an optimally tuned hybrid (PBE-based) predicts that SrCaHf2O6 in Imm2, orthorhombic has a tuned share of exact exchange at short range of 26.3 % and a spread of the Wannier function that it's tuned on of 1.21 Å². an optimally tuned hybrid (PBE-based) gives BaSnS3 in Pnma, orthorhombic a tuned share of exact exchange at short range of 29.8 % and a spread of the Wannier function that it's tuned on of 2.50 Å².